DFT results

tetragonal In2 S1 Se1 (P4/nmm, #129) (superlattice period 4 + 4) was studied in HSE06, where its calculated band gap equals 0.0 eV. orthorhombic Fe4 Hf3 P4 (Immm, #71) was studied in r²SCAN, where its calculated band gap equals 0.0 eV. Within sX-LDA, cubic Cs1 Cu1 (Pm-3m, #221) is found to have a calculated band gap of 0.0 eV. Within HSE06, monoclinic Cu3 Fe2 O18 Se6 (P21/c, #14) is found to have a calculated band gap of 3.4 eV.